Calculated properties

Q: What does DFT-PBEsol give for LiCaCoH6 (space group F-43m)?
A: The cell volume V is 300.5 Å³ and the number of atoms in the cell is 36.

Task: estimate the DFT-PBEsol result for IrTl2PO8 (space group Cmmm).
Answer: volume of the unit cell 282.7 Å³, number of atoms in the cell 24 and volume per atom 11.78 Å³

Task: estimate the DFT-r2SCAN result for Ga2PBr3 (space group I-42d).
Answer: unit cell volume (Z = 16) 2690 Å³

Q: What does rev-vdW-DF2 give for TaAgAl (space group I4mm)?
A: The volume of the conventional unit cell is 100.8 Å³, the number of formula units Z is 2 and the volume per atom is 16.80 Å³.

Task: estimate the r2SCAN+rVV10 result for KIn4As3 (space group P-3m1).
Answer: volume of the conventional unit cell 235.2 Å³, number of formula units Z 1 and volume per atom 29.40 Å³

Q: What does MACE-MPA-0 (machine-learned potential) give for CsCl-type LiAu (space group Pm-3m)?
A: The unit cell volume (Z = 1) is 30.77 Å³.

Task: estimate the r2SCAN+rVV10 result for rosiaite-type manganese(II) antimonate.
Answer: unit cell volume 107.9 Å³ and number of atoms in the cell 9

Task: estimate the DFT-r2SCAN result for CoBO3 (space group P6_322).
Answer: volume of the unit cell (10 atoms) 79.40 Å³ and volume per atom 7.940 Å³